Simulation summary

At the HSE06 hybrid DFT level, the (100) facet of Rb2NaMnF6 (I4/mmm) (thickness t = 5.9 Å) shows an average nearest-neighbor distance ⟨d_NN⟩ of 2.141 Å, a distance between the top and bottom atomic planes of the slab of 5.281 Å and a min. internuclear distance of 1.815 Å.

According to r2SCAN meta-GGA, full-Heusler TiRu2Ge ([110], [001] shear strain component = +3.6%) has an average nearest-neighbor distance ⟨d_NN⟩ of 2.570 Å, a shortest Ti nearest-neighbour distance of 2.573 Å and a longest Ti bond length in the first coordination shell of 2.658 Å.